Compound & Space group & Theory & Result \\
\hline
BaNi2SbAs & No. 107 & r2SCAN & ρλ figure of merit along the worst transport axis 34.5 ×10⁻¹⁶ Ω m² \\
PdGa3 & Pnma & r2SCAN & ρλ figure of merit along the worst transport axis 15.0 ×10⁻¹⁶ Ω m² \\
Y2Ir2Zn3 & No. 12 & r2SCAN & ρλ figure of merit along the worst transport axis 20.6 ×10⁻¹⁶ Ω m² \\
LaRhN & No. 131 & r2SCAN & ρλ figure of merit along the worst transport axis 523 ×10⁻¹⁶ Ω m² \\
Co8Ni3 & C2/m & r2SCAN & ρλ figure of merit along the worst transport axis 8.62 ×10⁻¹⁶ Ω m²; current spin polarization 65 % \\
IrCu3 & R-3m & r2SCAN & ρλ figure of merit along the worst transport axis 10.6 ×10⁻¹⁶ Ω m² \\
Ag3Zn4 & No. 71 & r2SCAN & ρλ figure of merit along the worst transport axis 10.5 ×10⁻¹⁶ Ω m² \\
NdMo6Se8 & R-3 & r2SCAN & ρλ figure of merit along the worst transport axis 96.4 ×10⁻¹⁶ Ω m² \\
NaBa2Ag2 & P4/mbm & r2SCAN & ρλ figure of merit along the worst transport axis 29.4 ×10⁻¹⁶ Ω m² \\
LaAu4Ga & No. 63 & r2SCAN & ρλ figure of merit along the worst transport axis 27.9 ×10⁻¹⁶ Ω m² \\
Mg5RhAg & No. 123 & r2SCAN & ρλ figure of merit along the worst transport axis 14.7 ×10⁻¹⁶ Ω m² \\
LaNiRhSi2 & I-4m2 & r2SCAN & ρλ figure of merit along the worst transport axis 16.2 ×10⁻¹⁶ Ω m²; current spin polarization 25 % \\
La3PtCu & No. 12 & r2SCAN & ρλ figure of merit along the worst transport axis 33.8 ×10⁻¹⁶ Ω m²; current spin polarization 3 % \\
RuIrGa2 & No. 123 & r2SCAN & ρλ figure of merit along the worst transport axis 12.7 ×10⁻¹⁶ Ω m² \\
La2Cu3GaGe4 & No. 115 & r2SCAN & ρλ figure of merit along the worst transport axis 80.5 ×10⁻¹⁶ Ω m² \\
MoMnRh2 & I4/mmm & r2SCAN & ρλ figure of merit along the worst transport axis 12.8 ×10⁻¹⁶ Ω m² \\
Ca3NiP4 & No. 71 & r2SCAN & ρλ figure of merit along the worst transport axis 198 ×10⁻¹⁶ Ω m² \\
LaRhPt2Ga4 & R-3m & r2SCAN & ρλ figure of merit along the worst transport axis 37.3 ×10⁻¹⁶ Ω m² \\
Ni2Rh4Pt3 & No. 12 & r2SCAN & ρλ figure of merit along the worst transport axis 9.40 ×10⁻¹⁶ Ω m²; current spin polarization -18 % \\
LiBa2Ag3Sb4 & No. 115 & r2SCAN+rVV10 & ρλ figure of merit along the worst transport axis 126 ×10⁻¹⁶ Ω m² \\
LaScFe2Ge2C & Cm & r2SCAN & ρλ figure of merit along the worst transport axis 98.1 ×10⁻¹⁶ Ω m² \\
Ti2Pd2Sn & No. 166 & r2SCAN & ρλ figure of merit along the worst transport axis 29.3 ×10⁻¹⁶ Ω m²; current spin polarization 61 % \\
Sc2Zn16Ga & No. 160 & r2SCAN & ρλ figure of merit along the worst transport axis 22.0 ×10⁻¹⁶ Ω m² \\
ScC (scandium monocarbide) & No. 62 & r2SCAN & ρλ figure of merit along the worst transport axis 58.4 ×10⁻¹⁶ Ω m² \\
Mg6Rh5 & No. 71 & r2SCAN & ρλ figure of merit along the worst transport axis 17.5 ×10⁻¹⁶ Ω m² \\
AuGe3Te4 & No. 44 & r2SCAN+rVV10 & ρλ figure of merit along the worst transport axis 32.5 ×10⁻¹⁶ Ω m² \\
Nb12CuAl3 & No. 47 & r2SCAN & ρλ figure of merit along the worst transport axis 14.6 ×10⁻¹⁶ Ω m² \\
MgIn3Ga4 & No. 12 & r2SCAN & ρλ figure of merit along the worst transport axis 11.3 ×10⁻¹⁶ Ω m² \\
Dy2NiAs2 & No. 194 & r2SCAN & ρλ figure of merit along the worst transport axis 69.7 ×10⁻¹⁶ Ω m² \\
Y3Mg3CuAuZn & No. 174 & r2SCAN & ρλ figure of merit along the worst transport axis 21.9 ×10⁻¹⁶ Ω m² \\
La2RuAgN & No. 123 & r2SCAN & ρλ figure of merit along the worst transport axis 18.7 ×10⁻¹⁶ Ω m² \\
CuZn4 & No. 87 & r2SCAN & ρλ figure of merit along the worst transport axis 8.34 ×10⁻¹⁶ Ω m² \\